Calculated properties

orthorhombic Li2ZnBr2Cl2 in Cmm2, No. 35
functional: r²SCAN
mean separation ⟨d⟩ between chlorine and its 3 closest neighbors: 2.343 angstrom